| Formula | Symmetry | System | Method | Remark | Result |
|---|---|---|---|---|---|
| WMo$_3$Se$_4$S$_4$ | P$\bar{6}$m2, hexagonal | - | r2SCAN+rVV10 | - | mean Bader effective charge Q$_B$ of W 1.15 e; mean Bader effective charge Q$_B$ of Mo 1.23 e; mean Bader effective charge Q$_B$ of Se -0.54 e; mean Bader effective charge Q$_B$ of S -0.67 e |
| Na$_8$GeSi$_6$O$_{18}$ | R$\bar{3}$m, rhombohedral | - | r2SCAN | - | DOS effective mass m$_d$* of the conduction band 0.48 mₑ; 300 K effective density of conduction-band states N$_C$ 8.4e+18 cm⁻³; energy of the next conduction band above the lowest one 1.19 eV; effective mass of holes 9.6 mₑ; m$_h$* (DOS) 18 mₑ; effective density of states in the valence band at 300 K 1.9e+21 cm⁻³ |
| CrAu$_8$Ag$_2$ | P$\bar{1}$, triclinic | - | r2SCAN | not the ground state | D(E) averaged from about 0.4 eV below to about 0.4 eV above E$_F$ 0.320 states/eV per atom; DOS spin polarization near E$_F$ 14.63 %; largest local spin magnetic moment μ$_{spin}$ 3.971 μB |
| Pa$_2$NpO$_6$ | P$\bar{3}$m1, trigonal | - | r2SCAN+U | - | worst-axis ρ$_{0λ}$ 640 ×10⁻¹⁶ Ω m²; degree of spin polarization of the current 100 % |
| a-Ga-Ge-O (cation ratio Ga:Ge = 75:25) | - | - | r2SCAN+rVV10 | a learned potential made the glass; this method failed its lab check; its conductivities tend to be low | Allen-Feldman thermal conductivity at 600 K 0.939 W/m·K |
| PtSnSe | Pca2$_1$, orthorhombic | T/K = 600 | r2SCAN | - | upper cut-off frequency enclosing 50% of the integrated spectral thermal conductivity κ(ω) 46 cm⁻¹; upper cut-off frequency enclosing 90% of the integrated spectral thermal conductivity κ(ω) 86 cm⁻¹ |
| Ta$_7$Co$_6$ mu phase | - | - | PBEsol | - | D(E) averaged from about 0.4 eV below to about 0.4 eV above E$_F$ 1.038 states/eV per atom |
| Fe$_x$Co$_{1-x}$Ti$_2$S$_4$ (x = 0.467) | C2/m, monoclinic | configurationally random alloy | r2SCAN | One of its two starts of the spins gave no result, and may have been far lower, so its energies are only upper limits | ΔE$_{mix}$ 1.8 meV per atom; interaction parameter Ω 0.051 eV per shared site; total spin moment per atom 0.24 μB/atom; crystal density 4.01 g/cm³; excess volume relative to Vegard's law 0.3 % |
| Na$_3$PdIn$_3$O$_8$ | R$\bar{3}$m, rhombohedral | - | r2SCAN+SOC | - | spin splitting of the valence band 0.00 meV; spin-splitting parameter α of the valence band 0.00 eV Å; conduction-electron spin splitting 0.00 meV; k-linear conduction-band spin-splitting coefficient 0.00 eV Å |
| Ca5Ge3 | I4/mcm | Sb substituting for Ge (8-fold site), 1 in 12 | PET-MAD-S 1.6 (machine-learned potential) | - | ΔE$_{sub}$ -1.5 eV |
| Fm-3m TiN(100) on F-43m BeS(100) | - | - | r2SCAN+rVV10 | this method failed a lab check: work of separation | W$_{sep}$ 1.39 J m-2 |
| U$_5$O$_{12}$Cl | Pmma, orthorhombic | - | r2SCAN+U | - | energy above hull (E$_{hull}$) 0.0 meV per atom; crystal density 8.07 g/cm³ |